DFT results

Formula & Symmetry & Functional & Result \\
\hline
Zn2BaF6 & C2/m, #12 & r2SCAN & electron mass (at 10° from a) 0.54 m_e; electron mass (along b) 0.55 m_e; electron mass (at 10° from the normal to the ab plane) 0.60 m_e \\
TlPrSe2O8 & R-3, #148 & r2SCAN & electron mass (in the ab plane) 1.2 m_e; electron mass (along c) 1.7 m_e \\
Co3NiO8 & R-3m, #166 & r2SCAN+U+rVV10 & electron mass (in the ab plane) 3.1 m_e \\
CsMo(AsO4)2 & P-1 & r2SCAN+U & electron mass (at 8° from b) 2.3 m_e; electron mass (at 8° from the normal to the bc plane) 9.7 m_e \\
Mo2Ra3O6N2 & R-3m, #166 & r2SCAN & electron mass (in the ab plane) 1.6 m_e; electron mass (along c) 1.1 m_e \\
Mg(IO3)2·4H2O & P21/c, #14 & r2SCAN+rVV10 & electron mass (at 3° from c) 1.1 m_e; electron mass (along b) 6.1 m_e; electron mass (at 3° from the normal to the bc plane) 6.3 m_e \\
Np2Rb2O7 & Imma, #74 & r2SCAN & electron mass (along b) 2.6 m_e; electron mass (along a) 4.1 m_e; electron mass (along c) 5.2 m_e \\
Mo2ScO6 & P21, #4 & r2SCAN+U & electron mass (along b) 1.5 m_e; electron mass (at 5° from a) 1.9 m_e; electron mass (at 5° from the normal to the ab plane) 13 m_e \\
BaYAuTeSe2 & Cmcm & r2SCAN+rVV10 & electron mass (along a) 0.41 m_e; electron mass (along c) 1.3 m_e; electron mass (along b) 2.0 m_e \\
Ca3K2Cl8 & C2/m, #12 & r2SCAN+rVV10 & electron mass (along b) 0.46 m_e; electron mass (at 10° from c) 0.60 m_e; electron mass (at 10° from the normal to the bc plane) 0.66 m_e \\
Cs2OSeCl4 & Cmcm, #63 & r2SCAN+rVV10 & electron mass (along a) 0.71 m_e; electron mass (along c) 3.9 m_e; electron mass (along b) 5.0 m_e \\
ditellurium iodide & Pnma, #62 & r2SCAN+rVV10 & electron mass (along b) 0.12 m_e; electron mass (along c) 0.42 m_e; electron mass (along a) 1.4 m_e \\
(C4H8O2S2)(C4H6O4) & P-1 & r2SCAN+rVV10 & electron mass (at 14° from [10−1]) 1.9 m_e; electron mass (at 19° from [1−10]) 2.5 m_e; electron mass (at 14° from [111]) 6.6 m_e \\
Ruddlesden–Popper Nb2SrLi2O7 & I4/mmm, #139 & r2SCAN & electron mass (in the ab plane) 0.31 m_e \\
Tc2HgO8 & P-3m1, #164 & r2SCAN+rVV10 & electron mass (in the ab plane) 2.2 m_e; electron mass (along c) 39 m_e \\
Hg3CuRb4F12 & I4/mmm, #139 & r2SCAN & electron mass (in the ab plane) 0.57 m_e; electron mass (along c) 0.67 m_e \\